formula  space group  case  method  remark  result  lab value
barite (BaSO₄)  -  -  DFT (r2SCAN)  -  modulus of elasticity in shear 20.2 GPa; elastic modulus (E) 54.2 GPa; Poisson's ratio 0.35; calculated density 4.45 g cm⁻³; bulk modulus 58.4 GPa; elastic anisotropy (universal index) 2.1  shear modulus 22 GPa (barite), Young's modulus 57.8 GPa (barite, polycrystal, natural massive barite), Poisson's ratio 0.32 (barite, isotropic polycrystal average), density 4.5 g/cm³ (orthorhombic, 298 K), bulk modulus 55 GPa (barite, single crystal, 298 K, adiabatic)
KPt₅Ge₂  Immm  -  DFT (r2SCAN)  -  real part of the dielectric function at 633 nm -2.2; imaginary relative permittivity (2nk) at 633 nm 21  -
kesterite Cu₂ZnGeS₄  I4̄  -  DFT (r2SCAN)  -  rms atomic displacement of copper per Cartesian direction at 298 K 0.117 Å; rms atomic displacement of zinc per Cartesian direction at 298 K 0.103 Å; rms atomic displacement of germanium per Cartesian direction at 298 K 0.083 Å; rms atomic displacement of sulfur per Cartesian direction at 298 K 0.089 Å  -
Sc3ZnAl2  P4/mmm  -  DFT (r2SCAN)  -  number of 3d electrons per scandium atom in filled states 2.0; DOS-weighted average of E − E_F over occupied Sc 3d states -1.70 eV; number of 3d electrons per zinc atom in filled states 9.9; DOS-weighted average of E − E_F over occupied Zn 3d states -7.32 eV; number of 3p electrons per aluminum atom in filled states 2.5; DOS-weighted average of E − E_F over occupied Al 3p states -2.52 eV  -
Cu₃PS₄  I4̄2m  -  DFT (r2SCAN)  -  ΔE_hull 6 meV/atom; crystal binding energy relative to isolated atoms 3.73 eV per atom; calculated density 4.23 g cm⁻³  -
Eu₀.₀₈₃Bi₁.₉₁₇Te₃  R3̄m  substitutionally disordered alloy  r2SCAN+rVV10  -  E_mix -1.2 meV/atom; regular-solution interaction parameter -0.073 eV per shared site; total spin moment per atom 0.11 μ_B/atom; calculated density 7.55 g cm⁻³; relative volume deviation from Vegard's law -0.3 %  -
NiCoS₄  P2/m  -  r2SCAN+rVV10  -  plasma energy ħω_p 3.51 eV; √⟨v_F²⟩ 5.28 ×10⁵ m/s; λ × ρ_0 22.3 ×10⁻¹⁶ Ω m²; lowest free-carrier plasma energy 2.75 eV; maximum plasma energy ħω_p 3.90 eV; resistivity scaling figure of merit ρλ for the best axis 18.6 ×10⁻¹⁶ Ω m²  -
Mg2Si2PSbAs2  C2  +3% biaxial strain in the (001) plane, other dimensions held  DFT (r2SCAN)  -  lowest ω_opt(Γ) (< 0 if imaginary) 85.28 cm⁻¹  -
MgMnV₂O₆  C2/c  -  hybrid DFT (HSE06)  -  computed direct band gap 2.31 eV  -
CdZn3S3Se  Pmm2  -  DFT (r2SCAN)  -  E_form -0.89 eV per atom  -
ZrPd₃  Pm3̄m  -  DFT (r2SCAN)  -  N(E) within ~0.2 eV of E_F 0.411 states/eV per atom; average band velocity magnitude at E_F 2.601 10⁵ m/s  -
KTlFe₂Cl₈  C2/m  -  r2SCAN+U+rVV10 shifted to the HSE06 gap  -  direct absorption edge (α = 1 μm⁻¹) 3.40 eV; computed absorption onset energy minus bandgap 0.08 eV; direct absorption edge (α = 10 μm⁻¹) 3.53 eV; α_dir(589 nm) 0.00 per μm; theoretical maximum power conversion efficiency of a 0.5 μm thick solar cell from direct absorption 1.7 %  -
CaMnP2O7  P-1  -  r2SCAN+U  -  conduction-band effective mass at 11° from [11̄0] 0.49 m0; effective electron mass at 15° to the c direction 0.53 m0; conduction-band effective mass at 18° from [111̄] 0.58 m0  -
CaMg₂P₂  P3̄m1  -  r2SCAN+rVV10  -  highest hole effective mass in any crystal direction 1.16 m0; vertical energy spacing from the valence band edge to the next band below 0.15 eV; minimum splitting between the top two valence bands near the VBM 0.08 eV; splitting between the spin-up and spin-down valence band maxima 0.00 eV  -
ordered Ba₀.₅Sr₀.₅RhIn₂  Amm2  -  DFT (r2SCAN)  -  E_form -0.59 eV per atom  -
C₁₁H₁₁NO₄S  P1̄  -  r2SCAN+rVV10  -  ΔE_hull 251 meV/atom; crystal binding energy relative to isolated atoms 4.90 eV per atom; calculated density 1.59 g cm⁻³  -
antiperovskite Sr₃SnO  Pm3̄m  -  DFT (PBEsol)  without LO-TO splitting  ω_max(Γ) 247 cm⁻¹  -
NiAu₂InO₆  C2/c  -  r2SCAN+U  -  conduction-band effective mass at 10° from [101] 4.0 m0; effective electron mass at 25° to the c direction 5.4 m0; effective mass of electrons along the crystallographic b axis 18 m0  -
Ca₂AcUO₆  R3  -  r2SCAN+U  -  U local moment 0.91 Bohr magnetons  -
alpha-SnS  -  -  hybrid DFT (HSE06)  -  computed direct band gap 1.48 eV  smallest direct gap 1.3 eV (orthorhombic, approximate)
ordered AgGa₀.₅Al₀.₅S₂  I4̄  300 K  DFT (r2SCAN)  -  median phonon mean free path for heat conduction 12 nm; thermal-conductivity-weighted median phonon group velocity 1.6 km s⁻¹; median τ_ph (heat carriers) 7.7 ps  -
La4Bi2S9  Pnma  Zr on La's site, site 4c at 0.05 0.25 0.24  hybrid DFT (HSE06)  -  E(−/+) - E_VBM 1.48 eV; E_CBM - E(−/+) 0.22 eV  -
AlTiO₃  P1  -  r2SCAN+U  -  constant-volume specific heat capacity at 298 K 0.709 J g⁻¹ K⁻¹  -
Pd₅Pt₂Zn₄  C2/m  -  DFT (r2SCAN)  -  real part of the dielectric function at 633 nm -7.8; imaginary relative permittivity (2nk) at 633 nm 18  -
MgSb2Te4  R-3m  -  r2SCAN + spin-orbit coupling  The undoped crystal's own electrons and holes change the coefficient by 10 μV/K or more up to 10¹⁸ per cm³ at 600 K and up to 10¹⁹ at 900 K, and the second set's often at heavier doping and lower temperature too. Those values, of which some even have their sign reversed, hang on the gap, and on giving electrons and holes the same relaxation time. r2SCAN usually makes a gap too narrow. HSE06 gives these bands a gap of 0.48 eV  intrinsic thermopower at 300 K with a scattering rate proportional to the density of states -312 uV/K; intrinsic thermopower at 600 K with a scattering rate proportional to the density of states -146 uV/K; intrinsic thermopower at 900 K with a scattering rate proportional to the density of states -77 uV/K  -
Ba5Sn3  I4/mcm  -  DFT (r2SCAN)  -  400–700 nm absorption cross section per volume of a sphere in water in the small-particle limit 19 μm²/μm³; 700–1350 nm absorption cross section per volume of a sphere in water in the small-particle limit 4.4 μm²/μm³  -
LuZrPd6  Fm-3m  (100) surface  DFT (r2SCAN)  -  specific surface energy 1.96 J/m^2  -
Si (110) covered by MoSi₂, with segregated Zr  -  -  r2SCAN with HSE06 band edges  this method failed its lab check  barrier height Φ_Bn 0.44 eV; barrier height Φ_Bp 0.68 eV  -
Ca₂Pd₃CuSb₄  P4̄m2  -  DFT (r2SCAN)  -  mean atoms-in-molecules (AIM) basin volume for Ca 15.2 Å³; mean atoms-in-molecules (AIM) basin volume for Pd 23.1 Å³; mean atoms-in-molecules (AIM) basin volume for Cu 16.4 Å³; mean atoms-in-molecules (AIM) basin volume for Sb 26.9 Å³  -
bcc SF₆  -  pressurized to 8 GPa  HSE06+D3  -  average nearest-neighbor distance 1.549 Å; shortest F–X distance (X in the first shell) 1.549 Å; longest F bond length in the first coordination shell 1.549 Å  -
Ca₆Ni₂Bi  Immm  -  DFT (r2SCAN)  -  mean atoms-in-molecules (AIM) basin volume for Ca 18.2 Å³; mean atoms-in-molecules (AIM) basin volume for Ni 35.5 Å³; mean atoms-in-molecules (AIM) basin volume for Bi 60.9 Å³  -
ScPuF₆  Fm3̄m  -  DFT (r2SCAN)  -  E_form -4.13 eV per atom  -